GGA-PBEsol gives Sc2InYN4 (Cmmm) a lowest zone-center optical phonon frequency (negative if imaginary) of 119.6 cm-1, a direction-averaged CLTE at room temperature of 10.13 ppm/K, a Gruneisen gamma at room temperature of 2.144, a molar heat capacity at constant pressure and 300 K of 164.32 J/(mol K) and an entropy at 298.15 K of 162.32 J/(mol K).
r²SCAN predicts that La4NiCu3 (#6) has an energy above the ground-state hull of 8 meV/atom, an atomization energy per atom of 4.19 eV/atom, a density of states at the Fermi level of 0.96 per eV per atom, a Sommerfeld parameter γ from the bare DOS at E_F of 18.16 mJ/(mol K²) and a density ρ of 6.92 g/cc.
r²SCAN+rVV10 gives CdGaSbS (#160) a heat capacity at 50 K and constant volume of 35.6 J/(mol K), a heat capacity at 100 K and constant volume of 64.4 J/(mol K), a heat capacity at 200 K and constant volume of 87.2 J/(mol K), a heat capacity at 298 K and constant volume of 93.6 J/(mol K), a heat capacity at 600 K and constant volume of 98.0 J/(mol K) and a heat capacity at 1000 K and constant volume of 99.2 J/(mol K).
PBEsol+DMFT gives Pt4CoCu3O8 (#166) an electronic specific heat coefficient of 69.38 mJ/(mol K²).
r²SCAN gives Y4AuGa3 (#25) an energy above the ground-state hull of 33 meV/atom, an atomization energy per atom of 4.33 eV/atom, a density of states at the Fermi level of 0.58 per eV per atom, a Sommerfeld parameter γ from the bare DOS at E_F of 10.88 mJ/(mol K²), a density ρ of 6.59 g/cc and a formation energy with SOC of -0.792 eV/atom.
r²SCAN+rVV10 gives Ba4P2S (#227) a phonon entropy at 50 K of 56.0 J/(mol K), a phonon entropy at 100 K of 130.2 J/(mol K), a phonon entropy at 200 K of 233.8 J/(mol K), a phonon entropy at 298 K of 299.6 J/(mol K), a phonon entropy at 600 K of 419.3 J/(mol K) and a phonon entropy at 1000 K of 508.2 J/(mol K).
r²SCAN predicts that Sc2MgFe (#123) has an energy above the ground-state hull of 48 meV/atom, an atomization energy per atom of 3.64 eV/atom, a density of states at the Fermi level of 0.77 per eV per atom, a Sommerfeld parameter γ from the bare DOS at E_F of 7.20 mJ/(mol K²) and a density ρ of 3.51 g/cc.
r²SCAN gives Ta8Pt (#69) an energy above the ground-state hull of 60 meV/atom, an atomization energy per atom of 7.87 eV/atom, a density of states at the Fermi level of 0.82 per eV per atom, a Sommerfeld parameter γ from the bare DOS at E_F of 17.46 mJ/(mol K²), a density ρ of 17.24 g/cc and a formation energy with SOC of -0.177 eV/atom.
r²SCAN gives CaCuMg6O8 (#123) an energy above the ground-state hull of 97 meV/atom, an atomization energy per atom of 5.07 eV/atom, a density of states at the Fermi level of 0.04 per eV per atom, a Sommerfeld parameter γ from the bare DOS at E_F of 1.6 mJ/(mol K²) and a density ρ of 3.93 g/cc.
r²SCAN gives SrCu2In5 (#71) an energy above the ground-state hull of 22 meV/atom, an atomization energy per atom of 2.96 eV/atom, a density of states at the Fermi level of 0.28 per eV per atom, a Sommerfeld parameter γ from the bare DOS at E_F of 5.28 mJ/(mol K²) and a density ρ of 7.14 g/cc.
r²SCAN+rVV10 gives LiAgGa2Te4 (#82) a phonon entropy at 50 K of 64.0 J/(mol K), a phonon entropy at 100 K of 141.6 J/(mol K), a phonon entropy at 200 K of 253.6 J/(mol K), a phonon entropy at 298 K of 327.2 J/(mol K), a phonon entropy at 600 K of 462.4 J/(mol K) and a phonon entropy at 1000 K of 564.0 J/(mol K).
r²SCAN+rVV10 predicts that amorphous Ga30In10Te60 (remark: a learned potential made the glass) has a lattice vibrational entropy at room temperature of 5.41 k_B per atom and a zero-point vibrational energy of 21.3 meV/atom.
r²SCAN gives Y4MgAg5 (#123) an energy above the ground-state hull of 26 meV/atom, an atomization energy per atom of 3.54 eV/atom, a density of states at the Fermi level of 0.59 per eV per atom, a Sommerfeld parameter γ from the bare DOS at E_F of 14.0 mJ/(mol K²) and a density ρ of 6.70 g/cc.
r²SCAN predicts that GdCoSi (#129) has an energy above the ground-state hull of 0.0 meV/atom, an atomization energy per atom of 5.14 eV/atom, a density of states at the Fermi level of 0.53 per eV per atom, a Sommerfeld parameter γ from the bare DOS at E_F of 3.75 mJ/(mol K²) and a density ρ of 7.71 g/cc.
r²SCAN gives Sr2ZnGa4Ge3 (#115) an energy above the ground-state hull of 74 meV/atom, an atomization energy per atom of 3.17 eV/atom, a density of states at the Fermi level of 0.23 per eV per atom, a Sommerfeld parameter γ from the bare DOS at E_F of 5.4 mJ/(mol K²) and a density ρ of 5.72 g/cc.
r²SCAN+DMFT at 600 K with a fixed double counting gives WCoB (#62) (double counting: fixed, bands: r2scan, kelvin: 600) a magnetic-ion contribution to the states at the poorer edge of the DMFT gap (0 if there is no gap or a wide band sets it) of 0.00 % and an electronic heat capacity coefficient by DMFT of 1.5 mJ/(mol K²).
PBEsol+DMFT predicts that NbSeS (R3m) (1 + 1 superlattice) has an electronic specific heat coefficient of 7.908 mJ/(mol K²).
r²SCAN gives RuRh3Pt4 (C2/m) an energy above the ground-state hull of 54 meV/atom, an atomization energy per atom of 5.65 eV/atom, a density of states at the Fermi level of 1.46 per eV per atom, a Sommerfeld parameter γ from the bare DOS at E_F of 27.60 mJ/(mol K²), a density ρ of 17.06 g/cc and a formation energy with SOC of 0.012 eV/atom.
PBEsol+DMFT gives Fe6CAs2 (#162) (at 10 GPa) an electronic specific heat coefficient of 77.031 mJ/(mol K²).
r²SCAN predicts that Zr2TiFe4As4 (#6) has an energy above the ground-state hull of 82 meV/atom, an atomization energy per atom of 4.82 eV/atom, a density of states at the Fermi level of 0.37 per eV per atom, a Sommerfeld parameter γ from the bare DOS at E_F of 9.7 mJ/(mol K²) and a density ρ of 6.98 g/cc.
PBEsol+DMFT gives a CoNi4(1 1 0) slab (#87) (7.8 Å film) an electronic specific heat coefficient of 130.75 mJ/(mol K²).
r²SCAN+rVV10 gives K8Bi2Se (#71) a heat capacity at 50 K and constant volume of 172 J/(mol K), a heat capacity at 100 K and constant volume of 239 J/(mol K), a heat capacity at 200 K and constant volume of 265 J/(mol K), a heat capacity at 298 K and constant volume of 270 J/(mol K), a heat capacity at 600 K and constant volume of 273 J/(mol K) and a heat capacity at 1000 K and constant volume of 274 J/(mol K).
r²SCAN gives Rh2Pt (P-3m1) an energy above the ground-state hull of 18 meV/atom, an atomization energy per atom of 5.53 eV/atom, a density of states at the Fermi level of 1.50 per eV per atom, a Sommerfeld parameter γ from the bare DOS at E_F of 10.62 mJ/(mol K²), a density ρ of 15.56 g/cc and a formation energy with SOC of -0.009 eV/atom.
r²SCAN+rVV10 predicts that CuInTe2 (#122) has a phonon entropy at 50 K of 31.2 J/(mol K), a phonon entropy at 100 K of 74.0 J/(mol K), a phonon entropy at 200 K of 134.0 J/(mol K), a phonon entropy at 298 K of 172.0 J/(mol K), a phonon entropy at 600 K of 240.4 J/(mol K) and a phonon entropy at 1000 K of 291.2 J/(mol K). As measured, it has a standard entropy of 180.8 J/(mol K) (298 K, integrated from measured Cp, low-temperature calorimetry).